{"formula": "FeMn₂NZn", "sg": "P4/mmm", "xc": "r2SCAN", "plasma frequency [eV]": 1.74, "rms Fermi velocity ⟨v_F²⟩^(1/2) [×10⁵ m/s]": 2.60, "ρ·λ [×10⁻¹⁶ Ω m²]": 45.8, "minimum plasma frequency [eV]": 1.67, "ωp,max [eV]": 1.86, "resistivity–mean free path product along the best axis [×10⁻¹⁶ Ω m²]": 38.2}